- SrAg₂SiS₄ in I222, No. 23: r²SCAN (remark: signs depend on the cell's orientation) Pockels coefficient r52 -2.75 pm/V, Pockels coefficient r41 -1.73 pm/V, Pockels coefficient r63 -1.47 pm/V
- Na₂CdSnBr₆ in R3, No. 146, tin-site indium, 1 out of 4: r²SCAN unit-cell edge length a 7.317 Å, lattice constant c 19.82 Å, mean distance between the dopant and its 6 nearest neighbours 2.927 Å, volume change per atom -0.515 %
- BaCuSn₂ in Cmcm, No. 63: r²SCAN electrical resistivity along the a axis at room temperature 28 μΩ-cm, ρb(300 K) 76 μΩ-cm, electrical resistivity along the c axis at room temperature 22 μΩ-cm
- Pt₂Sn₃/6H-SiC (0001) stack: r²SCAN energy per unit interface area 1.15 J/m2
- LaCu₂Si in R3̄m, No. 166: MACE-MPA-0 (machine-learned potential) stiffness matrix element C44 26.61 GPa, polycrystalline Poisson's ratio ν (Hill average) 0.286, polycrystalline longitudinal sound velocity 4.467 km s⁻¹, transverse wave speed cT in a polycrystalline solid 2.446 km s⁻¹, Debye temperature ΘD from the average sound velocity 303.7 K
- famatinite Cu₃SbS₄: r2SCAN + SOC (remark: The undoped crystal's own electrons and holes change the coefficient by 10 μV/K or more up to 10²¹ per cm³ at 300 K, up to 10²¹ at 600 K and up to 10²¹ at 900 K, and the second set's often at heavier doping and lower temperature too. Those values hang on the overlap, and on giving electrons and holes the same relaxation time. r2SCAN can close a real gap. HSE06 gives these bands a gap of 0.43 eV) undoped electrical conductivity over relaxation time at room temperature 19 ×10¹⁸ per Ω m s, undoped electrical conductivity over relaxation time at 600 K 24 ×10¹⁸ per Ω m s, undoped electrical conductivity over relaxation time at 900 K 30 ×10¹⁸ per Ω m s
- Sc6Co5Pt in Cmmm: r2SCAN + SOC orbital magnetic moment of platinum with spins along the b axis 0.040 μ_B, orbital moment of Pt for a-axis magnetisation 0.038 μ_B
- K₂MgU₂Se₆ in C2/m, No. 12: r2SCAN+rVV10 charge-current spin polarization Pj 100 %